First-principles data

CdSb (P4/mmm); DFT-PBEsol; unit cell volume (4 atoms) 108.1 Å³
Zr₂In₂CN₃ (P4/mmm); PET-OMat-S (machine-learned potential); volume of the unit cell (Z = 1) 103.5 Å³
Hf₃Mn₂In (Cmmm); HISS (remark: doubtful: a missing or small moment may come from starting with too little spin, or none); cell volume 214.0 Å³; number of atoms in the cell 12; volume per atom 17.83 Å³
Hf₃Zr₆Ti₃Fe₂Se₄ (P31m); CHGNet 0.3.0 (machine-learned potential); cell volume V 335.4 Å³; number of formula units Z 1
MnCo₂ (Cmcm); DFT (r2SCAN); cell volume (Z = 4) 140.5 Å³
PtCu₃Al₄ (P4/mmm); DFT (r2SCAN); conventional cell volume (Z = 1) 107.1 Å³; volume per atom 13.39 Å³
In5BN6 (Cm); DFT-PBE; unit cell volume 349.9 Å³; number of atoms in the cell 24; volume per atom 14.58 Å³
CdSnN₂ (I4̄2d); LAK; cell volume (16 atoms) 260.5 Å³
Co₆IrNi (P6̄m2); PET-OMat-S (machine-learned potential); volume of the conventional unit cell 91.06 Å³; number of atoms in the cell 8
AlB2-type VB₂ (P6/mmm); DFT-PBEsol; cell volume 22.98 Å³; number of formula units Z 1
chalcopyrite CdSnP₂ (I4̄2d); HSEsol; unit cell volume 396.5 Å³; number of atoms in the cell 16
ZrWS4 (P-6m2); DFT (LDA); cell volume (Z = 1) 113.6 Å³